Computed values

formula, space group, method, result
ScMg3Cu4, "P4/mmm, #123", DFT (r2SCAN), magnitude of e²qQ/h at the Cu site 2.81 MHz; frequency of the uppermost Cu NQR line 1.41 MHz
Sr2Ag3Ga4Al, "P-4m2, #115", DFT (r2SCAN), magnitude of e²qQ/h at the Al site 3.46 MHz; frequency of the uppermost Al NQR line 1.04 MHz
La2GeB2O8, Pbcn, DFT (r2SCAN), magnitude of e²qQ/h at the Ge site 25.3 MHz; frequency of the uppermost Ge NQR line 4.21 MHz; boron electric field gradient (Vzz) -0.64 ×10²¹ V/m²; B-site field-gradient asymmetry parameter 0.44; magnitude of e²qQ/h at the B site 0.630 MHz; frequency of the uppermost B NQR line 0.325 MHz
Sr2CrNpS6, "P21/c, #14", DFT (r2SCAN), magnitude of e²qQ/h at the Cr site 3.09 MHz; frequency of the uppermost Cr NQR line 1.56 MHz
MnAu12Al6, "R-3, #148", DFT (r2SCAN), magnitude of e²qQ/h at the Al site 4.09 MHz; frequency of the uppermost Al NQR line 1.15 MHz
Ni2CoPdTe6, "R3, #146", DFT (r2SCAN), magnitude of e²qQ/h at the Pd site 8.81 MHz; frequency of the uppermost Pd NQR line 2.64 MHz
Sr2LaAl9, "R-3m, #166", DFT (r2SCAN), magnitude of e²qQ/h at the La site 23.4 MHz; frequency of the uppermost La NQR line 5.00 MHz
Li2Sr6Cr2ON8, "P-1, #2", DFT (r2SCAN), magnitude of e²qQ/h at the Cr site 3.88 MHz; frequency of the uppermost Cr NQR line 2.05 MHz; oxygen electric field gradient (Vzz) -2.85 ×10²¹ V/m²; O-site field-gradient asymmetry parameter 0.95; magnitude of e²qQ/h at the O site 1.77 MHz; frequency of the uppermost O NQR line 0.471 MHz